Q: What does r2SCAN+rVV10 give for ZnCl$_2$ (R-3m)?
A: The cell volume V (hexagonal axes, 9 atoms) is 188.5 Å³.

Q: What does PBEsol give for Sr6TiO8 (Fm-3m)?
A: The unit-cell volume (60 atoms) is 993.3 Å³ and the volume per atom is 16.56 Å³.

Task: estimate the r2SCAN+rVV10 result for C$_{17}$H$_{14}$S (P-1).
Answer: cell volume (64 atoms) 597.8 Å³ and volume per atom 9.340 Å³

Task: estimate the HSE06 result for Ba2Sr2Se3Te (I4/mmm).
Answer: conventional cell volume (16 atoms) 571.5 Å³